Computed values

At the r²SCAN level, the Mo(3d) photoemission peak of A15 Mo<sub>3</sub>Si [Pm-3n] (reference: molybdenum, in space group 229) shows a XPS binding energy referenced to E<sub>F</sub> of 227.71 eV, a core-electron binding energy shift (ΔCEBE) of -0.19 eV, an initial-state CLS of -0.10 eV and a core-hole screening contribution to the binding energy shift of -0.09 eV. According to r²SCAN, Ca4SbAsO [I4mm] (at 300 K) has a frequency at which the normalised accumulated lattice thermal conductivity for 100 nm crystallites reaches 50% of 72 cm-1 and a frequency at which the normalised accumulated lattice thermal conductivity for 100 nm crystallites reaches 90% of 243 cm-1. According to r²SCAN, the 121Sb Mössbauer spectrum of LaPt3Sb [I4mm] has a Sb Mössbauer shift δ (w.r.t. InSb) of 2.17 mm/s, an e²qQ for Sb of 1.82 mm/s, a zz component of the Sb electric-field-gradient tensor in its principal axis system of -4.15 ×10²¹ V/m² and an asymmetry parameter of the electric field gradient at Sb of 0.00. At the HSE06 level, Ta on Hf's site next to Y on Zr's site in HfZrO4 [Pc] (an ordered alloy) (remark: some electrons of Ta_Hf–Y_Zr(-5) may be the host's own; Ta_Hf–Y_Zr(-5) may not be converged; shallow levels aren't counted) shows a q<sub>min</sub> (most negative stable charge) of -5 e. At the r²SCAN level, Mg16AgAl12 [Cm] shows an elastic constant C<sub>44</sub> of 37.8 GPa, an elastic constant C<sub>55</sub> of 23.0 GPa, an elastic constant C<sub>66</sub> of 21.7 GPa, an elastic constant C<sub>15</sub> of -1.4 GPa, an elastic constant C<sub>25</sub> of 0.2 GPa and an elastic constant C<sub>35</sub> of -2.5 GPa. According to r²SCAN+rVV10, BiAgBaCl<sub>6</sub> [P-31c] has a computed smallest direct gap of 3.24 eV and a computed band gap including spin-orbit coupling of 2.39 eV. At the r²SCAN level, GeSiS<sub>4</sub> [I-4] (at 300 K) shows a frequency at which the normalised accumulated lattice thermal conductivity for 100 nm crystallites reaches 50% of 70 cm-1 and a frequency at which the normalised accumulated lattice thermal conductivity for 100 nm crystallites reaches 90% of 147 cm-1. At the r²SCAN level, Ga<sub>2</sub>Mo<sub>3</sub>VC<sub>2</sub> [P3m1] shows a magnetization of 0.055 T and a spin polarization P at the Fermi energy of 13 %. According to PBEsol+D3(BJ), Cd<sub>2</sub>OS [I-42d] (remark: doubtful: it includes the strain energy of another functional's geometry) has a ΔE<sub>f</sub> of -0.80 eV per atom. At the r²SCAN+rVV10 with HSE06 band edges level, fluorine substituting for sulfur (F<sub>S</sub>) in YSbS<sub>3</sub> [P2<sub>1</sub>/m] (site 2e at 0.81 0.25 0.97, in the growth that favours it most) shows an E<sub>f</sub>(q = +1, E<sub>F</sub> = E<sub>VBM</sub>) of 0.15 eV and an E<sub>f</sub>(q = -1, E<sub>F</sub> = E<sub>VBM</sub>) of 2.21 eV. According to HSE06, Ca10(PO4)6Te [P-3] has a computed smallest direct gap of 4.66 eV, a computed band gap including spin-orbit coupling of 4.44 eV and a computed direct gap E<sub>g</sub>,dir with spin-orbit coupling included of 4.46 eV. At the r²SCAN level, SrLa2IrO6 [P21/c] shows a magnetic moment per atom of 0.00 μ_B/atom. According to r²SCAN+rVV10, LaCuO<sub>3</sub>(01-12) (R-3c)/As<sub>2</sub>Te<sub>3</sub>(001) (C2/m) has a shortest interatomic distance across the interface of 1.73 Å and an interface dipole potential of 1.57 eV. According to r²SCAN+rVV10, the (100) surface of InBa<sub>2</sub>SbSe<sub>5</sub> [Cmc2<sub>1</sub>] (InBa2SbSe5 termination above InBa2SbSe5) has an E<sub>surf</sub> of 0.66 J/m². At the r²SCAN level, RhZnCuF<sub>6</sub> [P4<sub>2</sub>nm] shows an electron effective mass m* of 2.10 m_e. According to r²SCAN, Cu3TaTeSe2S [Cm] (remark: signs depend on the cell's orientation) has an EO coefficient r13 of 0.89 pm/V, an EO coefficient r51 of 0.89 pm/V, an EO coefficient r21 of -0.80 pm/V, an EO coefficient r23 of -0.74 pm/V, an EO coefficient r42 of -0.61 pm/V and an EO coefficient r62 of -0.56 pm/V. According to r²SCAN, HgNi<sub>2</sub>Sc<sub>3</sub> [P4/mmm] (on the lattice of Sc3Ni2Zn) has a softest optical mode frequency at q = 0 (negative if unstable) of 73.61 cm-1. According to r²SCAN+rVV10 and r²SCAN, ScInSnF6 [P3m1] has a Fröhlich coupling constant α for electrons of 5.88, a hole Fröhlich coupling constant of 13.0 and a ⟨ħω_LO⟩ of 32 meV. At the r²SCAN level, RhRu<sub>3</sub>V<sub>4</sub> [P4/mmm] shows an antiferromagnetic ordering temperature of 145 K, a magnetic ordering temperature in the mean-field approximation of 245 K, a paramagnetic Curie–Weiss temperature of 160 K and a magnon band width of 356 meV. At the r²SCAN level, PtV<sub>2</sub>N [R-3m] shows a reflectance at a wavelength of 450 nm of 54 %, a reflectance at a wavelength of 550 nm of 67 %, a reflectance at a wavelength of 633 nm of 62 % and a reflectance at a wavelength of 650 nm of 62 %. According to PBEsol, the (11-20) surface of Y<sub>4</sub>LaSe<sub>5</sub> [R-3m] (6.1 Å film) has an average DOS within approximately ±0.2 eV of the Fermi level of 0.630 states/eV per atom. At the r²SCAN level, CuIr [P4/nmm] shows an elastic constant C<sub>11</sub> of 411 GPa, an elastic constant C<sub>12</sub> of 181 GPa, an elastic constant C<sub>13</sub> of 193 GPa, an elastic constant C<sub>33</sub> of 259 GPa, an elastic constant C<sub>44</sub> of 145 GPa and an elastic constant C<sub>66</sub> of 140 GPa. At the PBEsol level, Zn<sub>3</sub>CaTe<sub>4</sub> [P-4m2] (remark: doubtful) shows a mean high-frequency relative permittivity of 7.756 and a long-wavelength refractive index n<sub>∞</sub> averaged over polarisation directions of 2.785. At the PBEsol+DMFT level, Ba2PdO4 [Cmmm] shows a largest long-lived d-shell local moment in the paramagnetic state of 0.000 μ_B and a maximum equal-time d-shell moment of 1.116 μ_B.